ordered GaSb0.125As0.875 (space group F-43m), H interstitial defect; DD-RSH-CAM; charge-state transition level (−1/+1) referenced to the VBM 0.80 eV; charge-state transition level (−1/+1) under the CBM 0.22 eV
In2Al3Sb4As (space group R3m); PET-OMAD-S (machine-learned potential); volume per atom 29.9 Å³/atom
Li2HgSiSe3Te (space group Cm); PET-MAD-S 1.6 (machine-learned potential); lowest optical phonon frequency at Γ (imaginary shown as negative) 36.73 cm-1
Rb3Y3SnS8 (space group R-3m); hybrid DFT (HSE06); calculated bandgap 1.64 eV